Q: What does MS2 give for hexagonal Ag$_{3}$Ta (space group P$\bar{6}$m2, #187)?
A: The calculated band-gap energy is 0.00 eV.